DFT results

When Ag2TeF6 [P42/mnm] is calculated with r2SCAN+rVV10, the unit cell volume (18 atoms) is 301.9 Å³.
When IrCu₄Al₅ [C2/m, No. 12] is calculated with r²SCAN, the volume of the conventional unit cell is 280.2 Å³, the number of atoms in the cell is 20 and the volume per atom is 14.01 Å³.
When Cs2NaSbI6 [P21/c] is calculated with r2SCAN+rVV10, the unit-cell volume (Z = 2) is 876.4 Å³ and the volume per atom is 43.82 Å³.
When Hf₂PtSe₆ [R3̄, No. 148] is calculated with r2SCAN+D3(BJ), the conventional cell volume (hexagonal axes) is 652.1 Å³, the number of atoms in the cell is 27 and the volume per atom is 24.15 Å³.